DFT results

Compound  Space group  Functional  Magnetisation [T]
rhombohedral ScCr(BO3)2  R-3  r2SCAN+U  0.37